CuAcAs2 (Imm2) / r2SCAN+rVV10 / total magnetic moment per formula unit 0.00 μB
Ti3GeO8 (Cmmm) / r2SCAN / total magnetic moment per formula unit 0.00 μB
MnCu4S5 (I-4) / vdW-DF2 (remark: other calculations of this phase find no net moment) / total magnetic moment per formula unit 1.05 μB
CaBaLi2H6 (P4/mmm) / r2SCAN / total magnetic moment per formula unit 0.00 μB